DFT-r2SCAN predicts that K15Ga15O28(NH2)F3 (P1) has an E_ST (hole) of 1.18 eV and a hole polaron level above the VBM of 2.39 eV.